First-principles data

At the r2SCAN level, LaIr2Si2 (P4/nmm) shows a volume of the unit cell of 176.3 Å³ and a number of atoms in the cell of 10.
At the PBE level, AgAl3PtRh (No. 99) shows a volume of the unit cell of 89.64 Å³, a number of formula units Z of 1 and a volume per atom of 14.94 Å³.
At the r2SCAN level, NiPdSi (P4/nmm) shows a conventional cell volume (Z = 2) of 82.38 Å³.
According to PBEsol, O6SnSrTi2 (No. 38) has a unit cell volume of 242.8 Å³ and a number of atoms in the cell of 20.
At the r2SCAN level, GaNi8Si15 (No. 216) shows a conventional cell volume (96 atoms) of 1253 Å³.
At the PBEsol level, Ge4LaNi2Y (No. 38) shows a conventional cell volume (Z = 2) of 288.3 Å³ and a volume per atom of 18.02 Å³.
At the MACE-MPA-0 (machine-learned potential) level, Pd3S2 (R32) shows a cell volume (hexagonal axes, 15 atoms) of 261.6 Å³.
At the r2SCAN level, La31SnO32Se8S16 (Cm) shows a unit-cell volume of 7220 Å³ and a number of atoms in the cell of 352.
At the PBEsol level, Au8CuSn2 (C2/m) shows a unit cell volume (22 atoms) of 401.0 Å³.
At the PBE level, molybdenum (No. 229) shows a unit cell volume (2 atoms) of 31.63 Å³.
At the r2SCAN level, iron platinum (No. 8) shows a cell volume (12 atoms) of 168.5 Å³.
At the PET-OMat-S (machine-learned potential) level, AlB2-type lutetium disilicide shows a unit cell volume of 54.74 Å³, a number of atoms in the cell of 3 and a volume per atom of 18.25 Å³.